Calculated properties

compound, space group, theory, result
MgIr4Zn2Sn, P4/mmm, DFT (r2SCAN), interband ε2 at 0.5 eV 25; interband ε2 at 0.75 eV 14; interband ε2 at 1 eV 9.5; interband ε2 at 1.25 eV 9.2; interband ε2 at 1.5 eV 11; interband ε2 at 2 eV 15
In2BP3O12, P6_3/m, DFT (r2SCAN), B0 67 GPa